Calculated properties

At the optB86b-vdW level, Ta₃Fe₃Ni₃Al₂Ga in #44 (remark: another spin order may be lower) shows a magnetic moment per formula unit of 3.69 μB. According to r2SCAN meta-GGA, LuHfHO3 in P-1 has a magnetic moment per formula unit of 0.00 μB. According to r2SCAN meta-GGA, Ni₄Zn in #87 has a magnetic moment per formula unit of 2.14 μB. At the DFT (PBE) level, Ra3Rh4Pb4 in I4/mmm shows a magnetic moment per formula unit of 0.00 μB. At the PBE+U level, In₃CrMn₂O₉ in #63 (remark: another spin order may be lower) shows a magnetic moment per formula unit of 10.99 μB. At the r2SCAN meta-GGA level, RbHg₄ in #65 shows a magnetic moment per formula unit of 0.00 μB. At the PBE+U level, CuZnTi₂O₆ in #146 (remark: doubtful; another spin order may be lower) shows a magnetic moment per formula unit of 1.0 μB. At the r2SCAN+rVV10 level, K2TaBr2Cl4 in C2/m shows a magnetic moment per formula unit of 0.00 μB. At the DFT (PBE) level, Fe₂CoNi in #123 shows a magnetic moment per formula unit of 7.87 μB. At the PBEsol+SOC level, Ni₅In in #189 (remark: another spin order may be lower) shows a magnetic moment per formula unit of 1.31 μB. At the OFR2 level, V4Fe5Ga in P4/mmm (remark: other calculations of this phase find no net moment) shows a magnetic moment per formula unit of 2.62 μB. According to HSE06 hybrid DFT, HfNi₇ in #187 (remark: doubtful: the cell isn't fully relaxed; another spin order may be lower) has a magnetic moment per formula unit of 3.56 μB.